DFT results

Compound  Space group  System  Theory  Remark  Result
Al$_2$BaSe$_2$Te$_2$  Cccm, no. 66  -  PET-OMAD-S (machine-learned potential)  -  lowest zone-center optical phonon frequency (negative if imaginary) 26.02 cm-1
PaAgNa$_2$Cl$_8$  P2/m, no. 10  -  r²SCAN+rVV10 shifted to the HSE06 gap  -  long-wavelength index of refraction 1.79; electronic contribution to the dielectric constant 3.21; n(589 nm) 1.88; optical anisotropy Δn in the long-wavelength limit 0.094; birefringence at 589 nm 0.203; direct absorption onset at α = 1 μm⁻¹ 2.39 eV
Sr2CaBN3  P4/mmm  (100) surface, ending in half a plane of Sr2N over CaBN2, from the bulk band edges  r²SCAN  The ionisation energy lies outside the usual range, so it may be wrong  surface ionization potential (IP) 1.38 eV
V$_4$Hf$_2$Si$_3$C$_3$  C2/c, no. 15  -  r²SCAN  -  atomic volume 12.2 Å³ per atom
GaPSe$_4$  P-42c, no. 112  at 1.5 GPa  HSE06+D3  -  lattice constant a 6.022 angstrom; c-axis lattice parameter 8.671 angstrom; volumetric mass density 4.400 g/cm3; mean nearest-neighbour distance 2.245 angstrom; shortest Se–neighbor distance in the first coordination shell 2.215 angstrom; first-shell Se bond distance (max.) 2.396 angstrom
CuIrSrBa  R3m, no. 160  -  r²SCAN+rVV10  -  elastic modulus c$_{11}$ 80.3 GPa; elastic modulus c$_{12}$ 33.9 GPa; elastic modulus c$_{13}$ 8.1 GPa; elastic modulus c$_{33}$ 32.2 GPa; elastic modulus c$_{44}$ 3.0 GPa; elastic modulus c$_{14}$ 1.2 GPa
ZrCs$_2$O$_3$  Cmcm, no. 63  -  HSE06  -  calculated band gap 5.40 eV
AlNi$_4$Ti$_3$  P4/mmm, no. 123  -  r²SCAN  -  reflectance at a wavelength of 450 nm 49 %; reflectance at a wavelength of 550 nm 45 %; reflectance at a wavelength of 633 nm 41 %; reflectance at a wavelength of 650 nm 41 %